Computed values

Task: estimate the r²SCAN, with independent particles result for Sm5Ru2 (C2/c).
Answer: thin-film extinction coefficient (k) at λ = 365 nm 3.21 and film refractive index at 365 nm 2.16

Task: estimate the r²SCAN, with independent particles result for SrPd2Sb2 (P4/nmm).
Answer: thin-film extinction coefficient (k) at λ = 365 nm 1.77 and film refractive index at 365 nm 2.39

Q: What does r²SCAN+U, with independent particles give for rhombohedral PdFeO$_{2}$ (R-3m, no. 166)?
A: The thin-film extinction coefficient (k) at λ = 365 nm is 1.42 and the film refractive index at 365 nm is 2.25.

Task: estimate the r²SCAN+U with the gap of HSE06, with independent particles result for Cu2In2O5 (Pna21).
Answer: thin-film extinction coefficient (k) at λ = 365 nm 0.15 and film refractive index at 365 nm 2.48